{"compound": "CuAlS2 (110) on top of Rb3AuO (110)", "method": "r²SCAN+rVV10", "interface separation energy [J/m^2]": 0.378, "shortest interatomic distance across the interface [Å]": 3.37}
{"compound": "Sr3As4 (010) on top of V2MoO8 (010)", "method": "r²SCAN+rVV10", "interface separation energy [J/m^2]": 1.48, "shortest interatomic distance across the interface [Å]": 2.37}